monoclinic ZnCd<sub>3</sub>Mg<sub>2</sub>O<sub>6</sub> (C2)
functional: SevenNet-l3i5 (machine-learned potential)
G<sub>VRH</sub>: 21.46 GPa
VRH Young's modulus: 59.17 GPa
highest Gamma-point phonon wavenumber of the calculated cell: 598.3 cm-1
energy relative to the composition-weighted average of Mg<sub>5</sub>ZnO<sub>6</sub> and Cd<sub>5</sub>ZnO<sub>6</sub> in their P-4m2 forms: 11.38 meV/atom
Poisson's ratio (Voigt–Reuss–Hill average): 0.379
polycrystalline longitudinal sound velocity: 5.074 km/s

hexagonal Pb<sub>2</sub>BO<sub>3</sub>F (P6<sub>3</sub>/m), at 300 kelvin
functional: r²SCAN
thermal-conductivity-weighted median phonon group velocity: 1.4 km/s
median phonon lifetime (heat-carrying modes): 7.4 ps

monoclinic NbMnCl<sub>6</sub> (C2/c)
functional: r2SCAN+U+rVV10 shifted to the HSE06 gap
real part of the refractive index for E ∥ b at 589 nm: 1.58
n (λ = 589 nm, E at 20° to a): 1.79
principal refractive index at 589 nm (axis inclined 20° to c): 1.93

Co4Ni15Ga (P4/mmm)
functional: r²SCAN
first-neighbor distance r(Co–Ni): 2.46 Å
first-neighbor distance r(Ni–Ga): 2.47 Å

MgCr2O4 (Fd-3m)
functional: Boltzmann equation in r2SCAN+U
remark: without scattering by spins
lattice thermal conductivity anisotropy κ<sub>max</sub>/κ<sub>min</sub> at 300 K (r2SCAN+U, BTE): 1.00
lattice thermal conductivity along the least conductive direction at 300 K (BTE, r2SCAN+U): 58.84 W/(m·K)
average lattice thermal conductivity at 300 K (r2SCAN+U): 58.8 W/(m·K)

rhombohedral ordered Cd<sub>0.4</sub>Hg<sub>0.2</sub>Zn<sub>0.4</sub>S (R3m)
functional: PET-OMAD-S+D3(BJ) (machine-learned potential)
lowest q = 0 optical phonon frequency ν<sub>opt</sub> (minus sign if imaginary): 23.94 cm-1
lattice thermal conductivity (κ<sub>xx</sub> + κ<sub>yy</sub> + κ<sub>zz</sub>)/3 at 300 K: 2.196 W/(m·K)
in-plane (⊥ c) lattice thermal conductivity at 300 K: 2.927 W/(m·K)
lattice thermal conductivity κ<sub>L</sub> along c at 300 K: 0.733 W/(m·K)
mean phonon thermal conductivity κ<sub>ph</sub> at 300 K, excluding phonon-isotope scattering: 2.265 W/(m·K)

monoclinic ordered CsAuSe<sub>0.5</sub>S<sub>2.5</sub> (C2)
functional: HSE
mass density: 4.502 g/cm^3
mean nearest-neighbour distance: 2.450 Å
unit cell dimension a: 6.430 Å
unit-cell edge length b: 14.15 Å
unit-cell edge length c: 7.680 Å
β angle of the conventional unit cell: 108.3 deg

monoclinic lanthanum orthoantimonate (P2<sub>1</sub>/c), N incorporated on the O sublattice, 4e site (0.26, 0.56, 0.47)
functional: HSE
(0/-) acceptor level above the valence band: 2.07 eV
(0/-) acceptor level below the conduction band: 2.89 eV

monoclinic UCu<sub>2</sub>Li<sub>2</sub>S<sub>4</sub> (C2/m)
functional: r²SCAN
density of states effective mass for electrons: 6.5 mₑ
effective density of states for electrons at T = 300 K: 4.2e+20 cm⁻³
gap to the next-higher conduction band in the same spin channel: 0.09 eV
m<sub>h</sub>: 1.4 mₑ
effective hole mass for density of states calculations: 3.8 mₑ
VB effective density of states at 300 K: 1.9e+20 cm⁻³

wurtzite AlN (P63mc), C on N's site next to Li on Al's site
functional: HSE
remark: C_N–Li_Al can rearrange into a lower defect
magnetic moment (q = -1): 0 μB
magnetic moment (q = -2): 1 μB
magnetic moment (q = -3): 0 μB

rhombohedral TiV<sub>3</sub>P<sub>6</sub>O<sub>24</sub> (R3)
functional: r2SCAN+U
E(VB) − E(VB−1) in the spin channel of the valence-band maximum: 1.04 eV
depth of the opposite-spin valence-band top below the VBM: 1.04 eV

monoclinic ScBi<sub>3</sub>S<sub>6</sub> (P2<sub>1</sub>/m)
functional: r2SCAN+rVV10
formation enthalpy: -0.85 eV atom⁻¹

tetragonal osmium dioxide (P4<sub>2</sub>/mnm)
functional: GGA-PBEsol
direction-averaged Drude plasma frequency: 3.462 eV
ab-plane unscreened plasma frequency: 3.501 eV
intraband plasma energy for polarisation parallel to the c axis: 3.382 eV
(ρλ)_avg over directions: 15.13 10⁻¹⁶ Ω m²
in-plane ρλ product: 14.80 10⁻¹⁶ Ω m²
ρ<sub>0λ</sub> along c: 15.83 10⁻¹⁶ Ω m²

monoclinic Pr<sub>4</sub>Na<sub>2</sub>O<sub>2</sub>Cl<sub>9</sub> (P2<sub>1</sub>/m)
functional: r²SCAN
upper limit of the phonon spectrum: 523 cm-1
DOS-weighted average phonon frequency ω<sub>av</sub>: 171 cm-1
Debye temperature θ<sub>D</sub> from the average phonon frequency: 328 K
largest frequency gap in the phonon band structure: 81 cm-1
zero-point vibrational energy: 31.8 meV/atom
specific heat capacity at constant volume c<sub>V</sub> (T = 298 K): 0.411 J/g·K

tetragonal MoCu<sub>2</sub>Se<sub>4</sub> (I-42m)
functional: r2SCAN+rVV10 and r2SCAN
square of the largest thickness-shear coupling factor k: 0.5 %
maximum e<sub>31</sub>,f: 0.08 C/m²
energy harvesting figure of merit in the optimum orientation: 0.08 GPa

Y2MgPdO6 (P21/c), holes
functional: r2SCAN + spin-orbit coupling
Seebeck coefficient at 600 K and a carrier concentration of 1e+18 cm⁻³: 767 μV/K
Seebeck coefficient at 600 K and a carrier concentration of 1e+19 cm⁻³: 568 μV/K
Seebeck coefficient at 600 K and a carrier concentration of 1e+20 cm⁻³: 372 μV/K
Seebeck coefficient at 600 K and a carrier concentration of 1e+21 cm⁻³: 183 μV/K